trigonal ordered Cd0.5Mg0.5S0.25Se0.75 [P3m1, #156] by DFT (LDA) => electron effective mass m* 0.12 m_e
tetragonal GeLi2Se4Zn [I-42m, #121] by DFT-HSE06 => electron effective mass m* 0.21 m_e
monoclinic BaCoO8P2 [C2/m, #12] by r2SCAN+U => electron effective mass m* 5.60 m_e
rhombohedral ordered Rb0.5Li0.5BeCl3 [R-3, #148] by r2SCAN+rVV10 => electron effective mass m* 0.48 m_e
K2Mn3(HPO3)4 [R-3m] by r2SCAN+U => electron effective mass m* 9.00 m_e
orthorhombic F5LiTi [Immm, #71] by DFT-r2SCAN => electron effective mass m* 3.80 m_e
trigonal Cl6Mg2Pb [P-31m, #162], +3% biaxial strain in (0001), no Poisson relaxation by DFT-HSE06 (remark: doubtful) => electron effective mass m* 0.88 m_e
orthorhombic NNd3S3 [Pnma, #62] by DFT-r2SCAN => electron effective mass m* 0.56 m_e
tetragonal O2Ta [I41/a, #88], [110], [001] shear strain component = +4.5% by DFT-r2SCAN => electron effective mass m* 1.49 m_e
monoclinic Cr2K2NiSe6 [C2/m, #12] by DFT-r2SCAN => electron effective mass m* 3.50 m_e
monoclinic N4PaSr2Y [P2/m, #10] by DFT-r2SCAN => electron effective mass m* 0.49 m_e
tetragonal ordered SrS0.8Te0.2 [I4/m, #87] by BEEF-vdW (remark: doubtful) => electron effective mass m* 0.44 m_e
rhombohedral BiCl6In2K [R3, #146] by r2SCAN+rVV10 => electron effective mass m* 1.20 m_e
trigonal CsI6SnY [P312, #149] by r2SCAN+rVV10 => electron effective mass m* 3.20 m_e
triclinic HKP [P1, #1] by PBEsol+D3(BJ) => electron effective mass m* 0.48 m_e
AgGeH2F8 [P-1] by r2SCAN+rVV10 => electron effective mass m* 20.00 m_e
cubic AsFrN2 [Fd-3m, #227] by DFT-HSE06 => electron effective mass m* 0.20 m_e
monoclinic Br6CrTl3 [P21/c, #14] by r2SCAN+U+rVV10 => electron effective mass m* 1.60 m_e
orthorhombic BaCaSb2Zn [Cmc21, #36] by AK13 => electron effective mass m* 0.35 m_e
rhombohedral ordered CaTe0.5Se0.5 [R-3m, #166] by r2SCAN+rVV10 => electron effective mass m* 0.38 m_e
monoclinic C6H12N2O5 [C2/c, #15] by r2SCAN+rVV10 => electron effective mass m* 3.30 m_e
monoclinic GaHgO5Pa [C2/c, #15] by DFT-r2SCAN => electron effective mass m* 0.96 m_e
rhombohedral ordered Cd0.8Zn0.2Te [R3m, #160] by TASK => electron effective mass m* 0.14 m_e
monoclinic Br8Cd3K2 [C2/m, #12] by r2SCAN+rVV10 => electron effective mass m* 0.39 m_e